Computed values

r2SCAN+U+rVV10 gives Mn2PtI8 in C2/m a largest local spin moment inside an integration sphere of 4.48 Bohr magnetons.
r2SCAN+rVV10 predicts that Mo4Y2BaO16 in No. 15 has a theoretical density of 5.11 g/cc and a cohesive energy of 6.28 eV atom⁻¹.
r²SCAN gives PbTi4 in No. 87 a V/N of 18.4 A^3/atom.
r2SCAN+rVV10 shifted to the HSE06 gap predicts that C16H28N10O10Zn in No. 2 has a direct absorption onset at α = 1 μm⁻¹ of 5.20 eV, a theoretical absorption threshold measured from the band-gap energy of 0.19 eV, a direct absorption onset at α = 10 μm⁻¹ of 5.82 eV, a direct optical absorption coefficient α at λ = 589 nm of 0.00 per μm and a limiting efficiency of a 0.5-micrometre-thick solar cell based on the direct absorption spectrum of 0.0 %.
r²SCAN gives IrNiScSi3 in No. 139 a volume-normalized absorption cross section of a small nanosphere in water (400–700 nm) of 13 μm²/μm³ and a volume-normalized absorption cross section of a small nanosphere in water (700–1350 nm) of 6.5 μm²/μm³.
r²SCAN gives a neutral Ba-site vacancy (V_Ba) in cubic perovskite BiBaO3 (Ba-rich) (remark: Another defect let the crystal relax to a form that is 4 meV per atom lower, so the crystal may be unstable, though in a metal so small a gain may come from the sampling of k-points) a formation energy before geometry optimization of 7.24 eV.
r²SCAN gives Mo2AgYO8 in No. 119 a V/N of 14.7 A^3/atom.
optB86b-vdW predicts that Ca2N in No. 166 has a net magnetic moment μ of 0.00 Bohr magnetons per atom.